Computed values

Rh2TiIn in Fm-3m, cubic; DFT (r2SCAN); total magnetic moment: 0.00 μB/formula unit
Y2PtAs2 in P63/mmc, hexagonal; DFT (r2SCAN); total magnetic moment: 0.00 μB/formula unit
cesium nitrite in P21, monoclinic; r2SCAN+rVV10; total magnetic moment: 0.00 μB/formula unit
Nb6Mo4CoRu in I4/mmm, tetragonal; vdW-DF-cx (remark: another spin order may be lower); total magnetic moment: 0.69 μB/formula unit
LaCu3 in R-3m, rhombohedral; r2SCAN+rVV10; total magnetic moment: 0.00 μB/formula unit
K5Fe3O6 in I-42d, tetragonal; PBE+U (remark: another spin order may be lower); total magnetic moment: 3.00 μB/formula unit
RbNaCa2I6 in R-3, rhombohedral; r2SCAN+rVV10; total magnetic moment: 0.00 μB/formula unit
Sc3TiO6 in R-3, rhombohedral; DFT (r2SCAN) (remark: the magnetic order is undecided); total magnetic moment: 1.0 μB/formula unit